Computed values

| compound | space group | theory | result |
|---|---|---|---|
| Li2O | P4/nmm, No. 129 | r2SCAN | volume of the conventional unit cell 47.22 Å³; number of atoms in the cell 6 |
| Cs2NaBi | P63/mmc | r2SCAN | volume of the conventional unit cell 385.6 Å³; number of atoms in the cell 8 |
| ScTaAu8 | P4/m, No. 83 | WC | volume of the conventional unit cell 171.4 Å³; number of formula units Z 1; volume per atom 17.14 Å³ |
| Ag8Cu | R-3, No. 148 | r2SCAN | volume of the conventional unit cell (hexagonal axes, 27 atoms) 450.7 Å³ |